Computed values

SmCu₃Fe₄O₁₂ in No. 204 by r²SCAN+U -> largest sphere-integrated spin magnetic moment (4f moments omitted) 3.90 μB, altermagnetic stabilisation energy, min E_other − min E_AM -56 meV per magnetic atom